Compound & Space group & Method & Result \\
\hline
MgZnPdO$_4$ & Imma, #74 & r²SCAN & Fröhlich electron-phonon coupling parameter for holes 1.94; E$_{bind}$ of the hole polaron 109 meV; polaron-renormalised hole mass 3.3 m₀; ⟨ħω_LO⟩ 54 meV \\
C$_4$H$_2$N$_5$O$_6$Rb & Pc, #7 & r2SCAN+rVV10 and r2SCAN & Fröhlich electron-phonon coupling parameter for holes 8.32; ⟨ħω_LO⟩ 39 meV \\
YWN$_3$ & R3c, #161 & r²SCAN & Fröhlich electron-phonon coupling parameter for holes 1.20; E$_{bind}$ of the hole polaron 90 meV; ⟨ħω_LO⟩ 74 meV \\
BaMg$_3$GeN$_4$ & Cm, #8 & r²SCAN & Fröhlich electron-phonon coupling parameter for holes 3.05; E$_{bind}$ of the hole polaron 176 meV; ⟨ħω_LO⟩ 55 meV \\
Ca5MgSe6 & C2/m & r2SCAN+rVV10 and r2SCAN & Fröhlich electron-phonon coupling parameter for holes 1.79; E$_{bind}$ of the hole polaron 61 meV; polaron-renormalised hole mass 1.1 m₀; ⟨ħω_LO⟩ 33 meV \\
BOS & P1 & r2SCAN+rVV10 and r2SCAN & Fröhlich electron-phonon coupling parameter for holes 0.453; E$_{bind}$ of the hole polaron 51 meV; polaron-renormalised hole mass 0.98 m₀; ⟨ħω_LO⟩ 112 meV \\
KPrGeSe$_4$ & P2$_1$, #4 & r2SCAN+rVV10 and r2SCAN & Fröhlich electron-phonon coupling parameter for holes 2.24; E$_{bind}$ of the hole polaron 48 meV; polaron-renormalised hole mass 1.4 m₀; ⟨ħω_LO⟩ 20 meV \\
BaPtF$_6$ & R$\bar{3}$, #148 & r²SCAN & Fröhlich electron-phonon coupling parameter for holes 16.7; ⟨ħω_LO⟩ 29 meV \\
Sr4CaS5 & I4/mmm & r2SCAN+rVV10 and r2SCAN & Fröhlich electron-phonon coupling parameter for holes 2.43; E$_{bind}$ of the hole polaron 92 meV; polaron-renormalised hole mass 1.5 m₀; ⟨ħω_LO⟩ 37 meV \\
Sm$_2$TiO$_5$ & Pnma, #62 & r²SCAN & Fröhlich electron-phonon coupling parameter for holes 4.10; E$_{bind}$ of the hole polaron 305 meV; ⟨ħω_LO⟩ 71 meV \\
ZnInGaTe$_2$Se$_2$ & C2, #5 & r2SCAN+rVV10 and r2SCAN & Fröhlich electron-phonon coupling parameter for holes 0.594; E$_{bind}$ of the hole polaron 14 meV; polaron-renormalised hole mass 0.34 m₀; ⟨ħω_LO⟩ 24 meV \\
Sr$_3$ZnON$_2$ & P4/mmm, #123 & r²SCAN & Fröhlich electron-phonon coupling parameter for holes 2.39; E$_{bind}$ of the hole polaron 114 meV; polaron-renormalised hole mass 1.6 m₀; ⟨ħω_LO⟩ 46 meV \\
alpha-MoO$_3$ & Pnma, #62 & r2SCAN+rVV10 and r2SCAN & Fröhlich electron-phonon coupling parameter for holes 2.47; E$_{bind}$ of the hole polaron 208 meV; polaron-renormalised hole mass 3.4 m₀ \\
Ca$_3$MgTe$_4$ & Cmmm, #65 & r2SCAN+rVV10 and r2SCAN & Fröhlich electron-phonon coupling parameter for holes 1.38; E$_{bind}$ of the hole polaron 39 meV; polaron-renormalised hole mass 0.64 m₀; ⟨ħω_LO⟩ 28 meV \\
MoCr$_2$Si$_6$ & C222, #21 & r²SCAN & Fröhlich electron-phonon coupling parameter for holes 0.271; E$_{bind}$ of the hole polaron 15 meV; polaron-renormalised hole mass 0.84 m₀; ⟨ħω_LO⟩ 54 meV \\